Formula & Symmetry & Theory & Remark & Energy of mixing from CdSe and HgSe in the P63mc structure [meV/atom] \\
\hline
Cd1 Hg3 Se4 & Cm, no. 8 & HSE06 hybrid DFT & doubtful: it includes the strain energy of another functional's geometry & 2.967 \\